Er on ZnO(10-10) / r2SCAN with HSE06 band edges (remark: this method failed its lab check; 4f levels left out) / p-type Schottky barrier height 2.29 eV